DFT-r2SCAN gives YSc6Se8 (Fm-3m) an Y 4d projected DOS at the Fermi level (states/eV per Y atom) of 0.67, a Sc 3d projected DOS at the Fermi level (states/eV per Sc atom) of 0.87 and a Se 4p projected DOS at the Fermi level (states/eV per Se atom) of 0.061.

DFT-r2SCAN predicts that Co2Ni (I41/amd) has an EFG V_zz (Ni) of -0.27 ×10²¹ V/m², a Ni quadrupolar asymmetry parameter η_Q of 0.83, a magnitude of C_Q(Ni) of 1.06 MHz and a highest-frequency Ni NQR line of 0.588 MHz.